DFT results

[r2SCAN meta-GGA] Ga2Pt3Sr (P6/mmm): bulk modulus = 141 GPa
[r2SCAN+U] Ba2MgMo4(P2O7)4 (P1): average Bader charge of Ba = 1.72 e, average Bader charge of Mg = 1.77 e, average Bader charge of Mo = 1.84 e, average Bader charge of P = 3.86 e, average Bader charge of O = -1.55 e
[r2SCAN+rVV10] silicon monoselenide (SiSe) (Cmc21), T = 300 K: median speed of the phonons responsible for heat conduction along the easiest heat-flow direction = 3.0 km/s, median relaxation time of heat-carrying phonons along the highest-κ direction = 13 ps
[r2SCAN meta-GGA] Zn2AuPt (Cmmm): plasma frequency = 7.13 eV, Fermi-surface rms average of v_F = 10.6 ×10⁵ m/s, ρλ = 11.4 ×10⁻¹⁶ Ω m², smallest principal plasma frequency = 6.00 eV, plasma frequency along the direction where it is highest = 8.57 eV, resistivity × MFP along the best axis = 8.32 ×10⁻¹⁶ Ω m²
[r2SCAN+rVV10] InSe (0001) (P-6m2) on a cubic BaZrO3 (100) substrate: work per unit area to separate the interface into two free surfaces = 0.35 J/m², minimum distance across the interface d_min = 3.22 angstrom, interface dipole = -0.10 eV
[r2SCAN meta-GGA] CaAg2US4 (Cm): magnetisation μ_0M = 0.13 T
[r2SCAN+rVV10] Bi2K2RbCs3 (P3m1): rms atomic displacement of cesium per Cartesian direction at 298 K = 0.203 angstrom, rms atomic displacement of rubidium per Cartesian direction at 298 K = 0.220 angstrom, rms atomic displacement of potassium per Cartesian direction at 298 K = 0.225 angstrom, rms atomic displacement of bismuth per Cartesian direction at 298 K = 0.163 angstrom
[r2SCAN meta-GGA] ZnAu2Ba (Pnma): color coordinate L* = 78, CIELAB red-green coordinate a* = 4, CIELAB yellow-blue coordinate b* = 0.00, metric chroma C*_ab = 4